Simulation summary

At the HSE06+D3 level, tetragonal Ga4SnSb2Te (I-4) shows a magnetic moment of 0.00 μB/formula unit.
At the r2SCAN meta-GGA level, tetragonal thallium gallium diselenide (I-4m2) shows a net magnetic moment of 0.00 μB per formula unit.